Simulation summary

r²SCAN predicts that Ni$_5$Zn$_2$Si (space group I4/mmm) has a bulk modulus of 195 GPa.
In the lab, MnNiSi (TiNiSi type, Pnma) shows an ordered moment of 2.4 μB (for Mn). r²SCAN gives MnNiSi (space group P$\bar{6}$2m) a local magnetic moment on Mn of 3.30 Bohr magnetons and a local magnetic moment on Ni of 0.13 Bohr magnetons.
Measurements on undoped ZnS0.5Te0.5 (alloy) find a band gap of 2.36 eV. SCAN+rVV10 predicts that a neutral S$_{\mathrm{Zn}}$ center (site 2 of 6) in Zn$_2$STe (space group Cm) (36-site supercell) has a computed max. energy gap near E$_F$ of 0.603 eV and a computed HOMO-LUMO gap of 0.603 eV.
r²SCAN gives Na$_3$In$_3$HfS$_8$ (space group R$\bar{3}$m) a V$_{zz}$ at the Na nucleus of -0.32 ×10²¹ V/m², a Na quadrupolar asymmetry parameter η$_Q$ of 1, a Na quadrupolar coupling constant C$_Q$ (absolute value) of 0.813 MHz, a highest Na NQR frequency of 0.469 MHz, a V$_{zz}$ at the In nucleus of -1.98 ×10²¹ V/m² and an In quadrupolar asymmetry parameter η$_Q$ of 0.00.
rVV10 predicts that an atomically thin sheet of V$_3$S$_2$ (space group I4/mmm) (3 ML) has a cleaving energy of 0.56 J m⁻².
r2SCAN+SOC gives n-type carriers in Ge$_4$As$_2$Te$_7$ (space group R$\bar{3}$m) (remark: The undoped crystal's own electrons and holes change the coefficient by 10 μV/K or more up to 10¹⁹ per cm³ at 300 K, up to 10²⁰ at 600 K and up to 10²⁰ at 900 K, and the second set's often at heavier doping and lower temperature too. Those values, of which some even have their sign reversed, hang on the gap, and on giving electrons and holes the same relaxation time. r2SCAN can close a real gap) a thermopower at 600 K for a doping level of 1e+20 cm⁻³ of -150 uV/K.
rVV10 gives defect chalcopyrite CdIn$_2$Te$_4$ an enthalpy of formation of -0.33 eV/atom.
r2SCAN+rVV10 gives Ba$_{12}$Pt$_5$Au (space group C2/m) a DOS at the Fermi level of 0.54 per eV per atom.
Experiment gives SnO (P4/nmm) a cohesive energy of 837.1 kJ/mol, or 4.338 eV per atom (atomisation enthalpy at 298 K). Experiment gives SnO (tetragonal, P4/nmm) a density of 6.446 g/cm³ (273 K) and a formation enthalpy of -1.48 eV/atom. r2SCAN+rVV10 predicts that SnO (space group I4/m) has a hull distance of 162 meV atom⁻¹, an E$_{coh}$ of 4.46 eV/atom, a density of 5.23 g/cm3 and a heat of formation with spin-orbit effects included of -1.291 eV/atom.
r2SCAN with HSE06 band edges predicts that the Y$_2$Au/H-terminated diamond(001) interface (remark: this method failed its lab check) has a barrier height Φ$_{Bn}$ of 3.15 eV and a barrier height Φ$_{Bp}$ of 2.15 eV.
r²SCAN predicts that La2NiAl4Ge2 (space group I4/mmm) has a mean atomic volume of 20.1 Å3/atom.
r²SCAN gives tetragonal AgGaS$_2$ (remark: signs depend on the cell's orientation) an EO coefficient r41 of -2.97 pm/V and an EO coefficient r63 of -2.91 pm/V.